With r²SCAN, we obtain for cubic Pb₃Sr (Pm3̄m, No. 221) a unit cell volume of 125.7 Å³ and a number of formula units Z of 1.

With r²SCAN, we obtain for rhombohedral Re₄V₃ (R3̄, No. 148) a unit cell volume (hexagonal axes, 42 atoms) of 587.0 Å³.